DFT results

When lanthanum copper silicide (LaCuSi₃) [I4mm, no. 107] is calculated with r2SCAN meta-GGA, the formation energy per atom is -0.42 eV/atom.